First-principles data

We ran r²SCAN+rVV10 on a self-trapped electron in BaSr2As2 in P-3m1 (remark: no self-trapped carrier was found) and found that its self-trapping energy EST is 0.00 eV.
When Cs2UO4 (caesium uranate) in Cmmm, orthorhombic (+3% axial strain in the [100] direction) is calculated with HSE06, the theoretical energy gap is 3.91 eV.
We ran r2SCAN on BSi3Tb5 in P63/mcm, hexagonal and found that its lightness (L*) is 73, its colour parameter a* is 0.00, its b* value is 1 and its C* value in CIELAB color space is 1.
When Ba2F5Fr in I4/mmm, tetragonal is calculated with PBEsol (remark: doubtful), the harmonic mean of the directional hole effective masses is 1.383 m0.
We ran HSE06+D3(BJ) on C4F12P2 in P-1 (remark: doubtful) and found that its electron band mass is 3.99 m0.
We ran r2SCAN on Ir2LaTaTi in I-4m2, tetragonal and found that its rigidity modulus is 48.2 GPa, its Young's modulus E is 131 GPa, its Poisson's ratio ν is 0.36, its calculated density is 12.1 g/cm³, its inverse volume compressibility is 155 GPa and its universal anisotropic index is 0.40.
We ran r2SCAN on YFeScCrN4 in Cm and found that its total magnetic moment per atom is 0.00 Bohr magnetons per atom.
We ran r2SCAN on Au4Ge2Sn in C2/m, monoclinic and found that its Au 5d PDOS at EF (states/eV/Au atom) is 0.096, its Sn 5s PDOS at EF (states/eV/Sn atom) is 0.095, its Sn 5p PDOS at EF (states/eV/Sn atom) is 0.41, its Ge 4s PDOS at EF (states/eV/Ge atom) is 0.064 and its Ge 4p PDOS at EF (states/eV/Ge atom) is 0.50.